Simulation summary

Q: What does BLYP give for ScYLi2Te4 in Imma?
A: The hole effective mass (harmonic mean over directions) is 0.351 m_e.

Task: estimate the r²SCAN result for ordered InP0.5As0.5 in R3m ((0001) in-plane biaxial strain of +2%) (remark: without LO-TO splitting).
Answer: highest phonon wavenumber at q = 0 (without LO–TO splitting) 319 cm⁻¹

Task: estimate the r²SCAN result for Ru2Lu5O12 in C2/m.
Answer: mean Lu Bader volume 11.9 Å³, mean Ru Bader volume 9.7 Å³ and mean O Bader volume 13.0 Å³

Q: What does PBEsol give for Ca4Sr8Ba in I4/m?
A: The bulk modulus K is 13 GPa.

Task: estimate the r2SCAN+U+rVV10 result for RbMgMnBr5 in C2/c.
Answer: closest Mn–Br contact distance 2.50 Å, closest Mg–Br contact distance 2.57 Å and closest Rb–Br contact distance 3.33 Å

Task: estimate the PET-OMAD-S (machine-learned potential) result for WTaCu2 in P-6m2 (remark: without LO-TO splitting).
Answer: highest phonon wavenumber at q = 0 (without LO–TO splitting) 221 cm⁻¹

Task: estimate the r2SCAN+rVV10 result for C10H4N2S2 in P21/c ((010) in-plane biaxial strain of +3%).
Answer: me* 2.46 m_e

Q: What does r2SCAN+rVV10 give for TaF5 in Cc?
A: The energy above the convex hull is 69 meV atom⁻¹, the cohesive energy is 5.55 eV per atom, the volumetric mass density is 5.81 g/cm^3 and the formation enthalpy with spin-orbit coupling is -3.416 eV per atom.
As measured, TaF5 (monoclinic, C2/m) has a density of 5.19 g/cm³ (calculated from X-ray cell) and a formation enthalpy of -1904 kJ/mol.

Q: What does r²SCAN give for GaZnAu3Ag in P21/m?
A: The EFG Vzz (Ag) is 2.11 ×10²¹ V/m², the electric field gradient asymmetry η at the silver nucleus is 0.78, the EFG Vzz (Zn) is 2.81 ×10²¹ V/m², the electric field gradient asymmetry η at the zinc nucleus is 0.32, the Zn NQCC (absolute value) is 8.28 MHz and the highest nuclear quadrupole resonance frequency of zinc is 2.44 MHz.

Q: What does r²SCAN give for AgLa4 in I4/mmm?
A: The bulk modulus K is 33 GPa.

Task: estimate the PET-OMAD-S (machine-learned potential) result for PtWZr6 in I4/mmm (at 4.5 GPa).
Answer: volume 19 Å^3/atom

Q: What does r2SCAN+U give for Ir3CoSr4O12 in P-1?
A: The plasma frequency is 0.88 eV, the rms Fermi velocity ⟨v_F²⟩^(1/2) is 1.63 ×10⁵ m/s, the ρ0λ product is 114 ×10⁻¹⁶ Ω m², the ωp,min is 0.66 eV, the Drude plasma energy (maximum over directions) is 1.19 eV and the ρ × λ (best axis) is 74.1 ×10⁻¹⁶ Ω m².

Task: estimate the r2SCAN+U result for FeNiF4 in Pnc2.
Answer: spacing between the uppermost valence band and the next one of like spin 1.84 eV

Task: estimate the r²SCAN result for Pd5As in C2/m.
Answer: average interband ε₂ between 800 and 2500 nm 55

Q: What does HSEsol give for the (010) surface of LiMnF4 in P21/c (9.3 Å film)?
A: The highest spin moment of any atom is 3.450 Bohr magnetons.

Task: estimate the r²SCAN result for Co8MnTi2Hf in R3m.
Answer: Hf 5d PDOS per atom integrated over occupied states 3.3, normalized first moment of the occupied Hf 5d projected density of states about EF -2.86 eV, Ti 3d PDOS per atom integrated over occupied states 2.9, normalized first moment of the occupied Ti 3d projected density of states about EF -2.19 eV, Mn 3d PDOS per atom integrated over occupied states 5.6 and normalized first moment of the occupied Mn 3d projected density of states about EF -2.80 eV